CuFe2F8·2H2O (C2/c, #15); r2SCAN+U and HSE06; static ε_r: 7.5
Ba4SbAsO (I4mm); r2SCAN and r2SCAN+rVV10; static ε_r: 25.8
Sn4S7O (R3m, #160); DFT (PBEsol) (remark: doubtful); static ε_r: 13.3
BaMg2FeH8 (P-3m1); DFT (r2SCAN); static ε_r: 12.0